Calculated properties

We ran DFT (r2SCAN) on Mg2Ta2Ir3 (R-3m, No. 166) and found that its lightness (L*) is 74, its redness (a*) is 1, its b* value is 5 and its metric chroma C*ab is 5.

When Y2MgBe2Si2O10 (P21, No. 4) is calculated with DFT (r2SCAN), the bulk modulus B0 is 104 GPa.

When SrCo2Al9 (Cmc21) is calculated with DFT (r2SCAN), the bulk modulus B0 is 91 GPa.

When Bi3AlMo2O12 (C2/c, No. 15) is calculated with DFT (r2SCAN), the formation energy per atom is -2.00 eV/atom.